Formula, Space group, Method, Volume of the unit cell (hexagonal axes) [Å³], Number of formula units Z
rhombohedral SrGeBr, R-3m, HSE06, 583.5, 6